[r²SCAN] PuIrH3 in P-1: formation energy = -0.56 eV/atom
[PET-OMat-S (machine-learned potential)] Na4Au2PAs in Amm2: formation energy = -0.50 eV/atom
[WC] Ta4CoSi in I422 (remark: doubtful: it includes the strain energy of another functional's geometry): formation energy = -0.46 eV/atom
[r2SCAN+rVV10] Al2AmSe4 in Cccm: formation energy = -1.34 eV/atom